Computed values

| Formula | Symmetry | Theory | Formation energy per atom [eV/atom] |
|---|---|---|---|
| C2 Ge3 Si6 Sn1 | Fmm2 | PBEsol | 0.3 |
| Al4 Ta2 Y1 | I4/mmm | r²SCAN | -0.4 |
| Cu3 Ga1 O6 | Ibca | r²SCAN+U | -0.9 |
| KAc2UO6 | Pnnm | r²SCAN+U | -3.4 |
| O14 Ti11 | P-1 | r²SCAN+U | -2.9 |
| InGa2AlSb4 | Aem2 | SevenNet-l3i5+D3(BJ) (machine-learned potential) | -0.1 |
| Pb6S2Te3Se | Cm | r²SCAN | -0.6 |
| Hf2Pt9Sn | P4/mmm | r²SCAN | -0.9 |